First-principles data

- SrCaYRuO6 (P21), temperature: 300: Boltzmann equation in r²SCAN (remark: without scattering by spins) Tr(κ$_L$)/3 (r2SCAN, T = 300 K) 2.91 W/(m K), r2SCAN BTE phonon thermal conductivity κ$_{ph}$ in the direction of poorest heat conduction at 300 K 2.81 W/(m K), κ$_{ph}$ anisotropy ratio (max/min, 300 K, r2SCAN-BTE) 1.06